First-principles data

Zr5Ir2In4 (Pbam)
functional: r²SCAN
DOS at E_F: 0.25 per eV per atom

CuAsSe2 (Cm, No. 8)
functional: r²SCAN+rVV10
DOS at E_F: 0.093 per eV per atom

TlCu2O10Se2 (C2/m, No. 12)
functional: r²SCAN
DOS at E_F: 0.069 per eV per atom

MgCa3N2 (C2/m, No. 12)
functional: r²SCAN+rVV10
DOS at E_F: 0.25 per eV per atom

Pd4AgS (C2/c)
functional: r²SCAN
DOS at E_F: 0.48 per eV per atom

BaPd2Si2 (C2/c)
functional: r²SCAN
DOS at E_F: 0.34 per eV per atom

Ir2V5Nb (P-4m2, No. 115)
functional: r²SCAN
DOS at E_F: 0.50 per eV per atom

Au5Ag2Cu4 (C2/m, No. 12)
functional: r²SCAN
DOS at E_F: 0.26 per eV per atom

Pt2PdSr (R-3m, No. 166)
functional: r²SCAN
DOS at E_F: 0.64 per eV per atom

Ga3Zn4Sr (P4/mmm, No. 123)
functional: r²SCAN
DOS at E_F: 0.30 per eV per atom

BiSnAu2 (R3m, No. 160)
functional: r²SCAN+rVV10
DOS at E_F: 0.43 per eV per atom

SrSi (Pnma)
functional: r²SCAN
DOS at E_F: 0.21 per eV per atom

PdCa2N (Cmcm, No. 63)
functional: r²SCAN
DOS at E_F: 0.18 per eV per atom

4H-BaRuO3 (P63/mmc)
functional: r²SCAN
DOS at E_F: 0.33 per eV per atom

NbTi4Te8 (C2/m, No. 12)
functional: r²SCAN+rVV10
DOS at E_F: 0.38 per eV per atom

PtNi2Ge (Cmcm, No. 63)
functional: r²SCAN
DOS at E_F: 0.59 per eV per atom

Sc3RhAg (Cmcm)
functional: r²SCAN
DOS at E_F: 0.60 per eV per atom

Ga3La2Ca (P4/mmm, No. 123)
functional: r²SCAN
DOS at E_F: 0.78 per eV per atom

In3SbTe2 (P-3m1, No. 164)
functional: r²SCAN+rVV10
DOS at E_F: 0.25 per eV per atom

Rh4Ca2GeP3 (P-4m2, No. 115)
functional: r²SCAN
DOS at E_F: 0.37 per eV per atom

Y2Ir2Ag (Immm)
functional: r²SCAN
DOS at E_F: 0.49 per eV per atom

Ca4IrCu (C2/c)
functional: r²SCAN
DOS at E_F: 0.51 per eV per atom

Au4AgSr (F-43m, No. 216)
functional: r²SCAN
DOS at E_F: 0.32 per eV per atom

Zr4Cu3Zn (P4/mmm)
functional: r²SCAN
DOS at E_F: 0.55 per eV per atom

Ga2Rh4La3 (C2/m, No. 12)
functional: r²SCAN
DOS at E_F: 0.56 per eV per atom

V12Al3Ge (Pmmm)
functional: r²SCAN
DOS at E_F: 1.06 per eV per atom

CoFeP2 (Pmc21, No. 26)
functional: r²SCAN
DOS at E_F: 0.17 per eV per atom

Pu3MnLi4Se8 (R-3m, No. 166)
functional: r²SCAN
DOS at E_F: 0.53 per eV per atom

Sn6AuAg3 (P21/c, No. 14)
functional: r²SCAN
DOS at E_F: 0.42 per eV per atom

Eu2Li6P5 (I4/mmm, No. 139)
functional: r²SCAN
DOS at E_F: 0.28 per eV per atom

SnGaPd14 (P4/mmm, No. 123)
functional: r²SCAN
DOS at E_F: 0.87 per eV per atom

Al2Ni9W (P4/mmm, No. 123)
functional: r²SCAN
DOS at E_F: 0.24 per eV per atom